DFT (PBEsol) predicts that WN2 (space group P63/mmc) has a unit cell volume (Z = 2) of 57.03 Å³.
PET-OMAD-S (machine-learned potential) predicts that NbTi3Si4 (space group Pmmm) has a unit cell volume of 116.4 Å³ and a number of formula units Z of 1.
r²SCAN+D4 predicts that Hg₃O₂F₂ (space group P1̄) has a cell volume V (7 atoms) of 117.7 Å³.
Stillinger-Weber (force field) predicts that ZnCd₃STe₃ (space group R3m) has a volume of the unit cell (hexagonal axes, 24 atoms) of 722.5 Å³.
hybrid DFT (HSE06) predicts that BiSbF8 (space group P-1) has a volume of the conventional unit cell (Z = 2) of 329.0 Å³ and a volume per atom of 16.45 Å³.
DFT (r2SCAN) predicts that ZrHfGe₂O₈ (space group Cm) has a unit cell volume of 293.3 Å³, a number of formula units Z of 2 and a volume per atom of 12.22 Å³.
DFT (LDA) predicts that Na2LiMoF6 (space group Fm-3m) has a unit cell volume of 473.7 Å³ and a number of formula units Z of 4.
MACE-MPA-0 (machine-learned potential) predicts that ZnNi₃ (space group Pm3̄m) has a unit cell volume (4 atoms) of 45.86 Å³.
DFT (PBEsol) gives Mo₄Zr₃HfN₄ (space group I4mm) a volume of the unit cell of 314.6 Å³ and a number of atoms in the cell of 24.
DFT (r2SCAN) predicts that BiMg2VO6 (space group Pnma) has a unit cell volume of 528.0 Å³, a number of atoms in the cell of 40 and a volume per atom of 13.20 Å³.
DFT (PBE) predicts that GaBAsSb (space group R3m) has a conventional cell volume (hexagonal axes) of 245.1 Å³ and a number of formula units Z of 3.
DFT (r2SCAN) gives Hf4CN (space group I41md) a cell volume of 379.7 Å³ and a number of atoms in the cell of 24.